Sr3Ga2Al4 (space group C2/m) | DFT-r2SCAN | absorption cross section per particle volume (C_abs/V) for a small sphere immersed in water, 400 to 700 nm: 13 μm²/μm³ | absorption cross section per particle volume (C_abs/V) for a small sphere immersed in water, 700 to 1350 nm: 4.2 μm²/μm³
TiTa2C2 (space group C2/c) | DFT-r2SCAN | absorption cross section per particle volume (C_abs/V) for a small sphere immersed in water, 400 to 700 nm: 15 μm²/μm³ | absorption cross section per particle volume (C_abs/V) for a small sphere immersed in water, 700 to 1350 nm: 5.6 μm²/μm³
Sr2Bi3 (space group Immm) | r²SCAN+rVV10 | absorption cross section per particle volume (C_abs/V) for a small sphere immersed in water, 400 to 700 nm: 12 μm²/μm³ | absorption cross section per particle volume (C_abs/V) for a small sphere immersed in water, 700 to 1350 nm: 3.4 μm²/μm³
Ca3Mg4 (space group I4/mmm) | DFT-r2SCAN | absorption cross section per particle volume (C_abs/V) for a small sphere immersed in water, 400 to 700 nm: 25 μm²/μm³ | absorption cross section per particle volume (C_abs/V) for a small sphere immersed in water, 700 to 1350 nm: 4.2 μm²/μm³